Calculated properties

formula & space group & system & functional & remark & result \\
\hline
AlBAs2 & R3m & - & CHGNet 0.3.0 (machine-learned potential) & - & lowest optical phonon at the zone centre (negative if imaginary) 51.50 cm⁻¹ \\
delafossite AgInO2 & R-3m & +2.4% uniaxial strain along [1-100], other dimensions held & DFT (r2SCAN) & - & lowest optical phonon at the zone centre (negative if imaginary) 81.92 cm⁻¹ \\
Ru2FeNiAl4 & P4mm & - & DFT-PBEsol & - & lowest optical phonon at the zone centre (negative if imaginary) 113.1 cm⁻¹ \\
Hf2FeMg & P4/mmm & - & PET-OMat-S (machine-learned potential) & - & lowest optical phonon at the zone centre (negative if imaginary) 57.06 cm⁻¹ \\
SnTaAsO6 & P312 & - & SOGGA & - & lowest optical phonon at the zone centre (negative if imaginary) -85.59 cm⁻¹ \\
TiIrPt2 & P4/mmm & - & PET-OMat-S (machine-learned potential) & - & lowest optical phonon at the zone centre (negative if imaginary) 114.3 cm⁻¹ \\
Zn5HgO6 & C2/m & - & DFT (r2SCAN) & - & lowest optical phonon at the zone centre (negative if imaginary) 27.40 cm⁻¹ \\
CoPdSb2 & P-3m1 & - & PET-OMat-S (machine-learned potential) & - & lowest optical phonon at the zone centre (negative if imaginary) 102.7 cm⁻¹ \\
CoMoCu & P4/nmm & cell parameters taken from TiMoCu & DFT-PBEsol & - & lowest optical phonon at the zone centre (negative if imaginary) 86.67 cm⁻¹ \\
Fe2Co & P-3m1 & biaxial ε_∥ = -3%, (0001) plane & EAM (force field) & - & lowest optical phonon at the zone centre (negative if imaginary) 161.6 cm⁻¹ \\
CaMgYWO6 & Cm & - & DFT (r2SCAN) & - & lowest optical phonon at the zone centre (negative if imaginary) 123.5 cm⁻¹ \\
TiMo2Si2C5 & R3m & under biaxial strain of +2% in the (0001) plane, other dimensions fixed & DFT-PBEsol & - & lowest optical phonon at the zone centre (negative if imaginary) 63.44 cm⁻¹ \\
InGa6As5Sb2 & Imm2 & at 1.5 GPa & PET-OMat-S (machine-learned potential) & - & lowest optical phonon at the zone centre (negative if imaginary) 32.35 cm⁻¹ \\
SrLaAu2P2 & P-3m1 & - & hybrid DFT (HSE06) & - & lowest optical phonon at the zone centre (negative if imaginary) 66.16 cm⁻¹ \\
ZnHgSeTe & P3m1 & biaxial ε_∥ = +3%, (001) plane & Stillinger-Weber (force field) & - & lowest optical phonon at the zone centre (negative if imaginary) 26.93 cm⁻¹ \\
MgHfZnGa & Pmmm & cell parameters taken from MgTiZnGa & HISS & - & lowest optical phonon at the zone centre (negative if imaginary) 140.3 cm⁻¹ \\
monoclinic nickel diphosphide & - & biaxial ε_∥ = -1.5%, (010) plane & PET-OMat-S (machine-learned potential) & - & lowest optical phonon at the zone centre (negative if imaginary) 113.9 cm⁻¹; mean lattice thermal conductivity at 300 K 28.48 W/(m K); mean lattice thermal conductivity at 300 K with a single isotope of each element 29.32 W/(m K) \\
TiRu2RhAl2 & Cmmm & - & hybrid DFT (HSE06) & - & lowest optical phonon at the zone centre (negative if imaginary) 142.5 cm⁻¹ \\
CsSiS3 & P-1 & cell parameters taken from CsSiSe3 & DFT-PBEsol & - & lowest optical phonon at the zone centre (negative if imaginary) 18.23 cm⁻¹ \\
BeZnTe2 & P-4m2 & [110] axis strained uniaxially by -0.8% & DFT-PBEsol & - & lowest optical phonon at the zone centre (negative if imaginary) 72.82 cm⁻¹; mean electronic relative permittivity 8.239; mean lattice thermal conductivity at 300 K 21.05 W/(m K); lattice thermal conductivity across the c axis at 300 K 22.10 W/(m K); lattice thermal conductivity along the c axis at 300 K 18.97 W/(m K); mean lattice thermal conductivity at 300 K with a single isotope of each element 22.89 W/(m K) \\
CdZn7S8 & P3m1 & - & DFT-PBEsol & - & lowest optical phonon at the zone centre (negative if imaginary) 29.02 cm⁻¹; mean lattice thermal conductivity at 300 K 14.76 W/(m K); lattice thermal conductivity across the c axis at 300 K 16.94 W/(m K); mean lattice thermal conductivity at 300 K with a single isotope of each element 16.16 W/(m K) \\
Zr2VNi4Si4 & Imm2 & - & MACE-MPA-0 (machine-learned potential) & - & lowest optical phonon at the zone centre (negative if imaginary) 111.5 cm⁻¹ \\
rocksalt niobium monocarbide & Fm-3m & [111] axis strained uniaxially by +2.25% & PET-MAD-S 1.6 (machine-learned potential) & - & lowest optical phonon at the zone centre (negative if imaginary) 419.3 cm⁻¹ \\
Sn3GeS2Se6 & P3m1 & biaxial ε_∥ = +1.6%, (0001) plane & r2SCAN+D3(BJ) & - & lowest optical phonon at the zone centre (negative if imaginary) 16.24 cm⁻¹ \\
SrNiRuGe2 & I-4m2 & -3% biaxial strain in the (001) plane & DFT (r2SCAN) & - & lowest optical phonon at the zone centre (negative if imaginary) 128.8 cm⁻¹ \\
CdSbI & P21/m & - & PET-OMAD-S+D3(BJ) (machine-learned potential) & doubtful & lowest optical phonon at the zone centre (negative if imaginary) 13.34 cm⁻¹ \\
YCu2Sn & Fm-3m & - & PET-MAD-S 1.6 (machine-learned potential) & - & lowest optical phonon at the zone centre (negative if imaginary) 121.4 cm⁻¹ \\
Sn7C & Pmm2 & [001] axis strained uniaxially by -0.75% & SevenNet-l3i5 (machine-learned potential) & - & lowest optical phonon at the zone centre (negative if imaginary) 30.13 cm⁻¹ \\
Sn2Mg2SeTe3 & R-3m & - & PET-OMAD-S (machine-learned potential) & - & lowest optical phonon at the zone centre (negative if imaginary) 52.21 cm⁻¹ \\
lead dioxide & C2/m & - & PET-OMat-S (machine-learned potential) & - & lowest optical phonon at the zone centre (negative if imaginary) 71.14 cm⁻¹ \\
Ca4BiTe2Br & I4/mmm & - & PET-OMat-S (machine-learned potential) & - & lowest optical phonon at the zone centre (negative if imaginary) 48.70 cm⁻¹ \\
BeHg3S4 & I-42m & - & DFT-PBEsol & - & lowest optical phonon at the zone centre (negative if imaginary) 29.75 cm⁻¹; mean lattice thermal conductivity at 300 K 1.137 W/(m K); lattice thermal conductivity across the c axis at 300 K 1.208 W/(m K); mean lattice thermal conductivity at 300 K with a single isotope of each element 1.139 W/(m K) \\